Computed values

## cubic Sr<sub>2</sub>GaRuO<sub>6</sub> [Fm-3m]
r2SCAN results
cell volume: 475.2 Å³
number of atoms in the cell: 40
volume per atom: 11.88 Å³

## LaAgSe2O8 [P-3m1]
r2SCAN results
cell volume (Z = 1): 198.4 Å³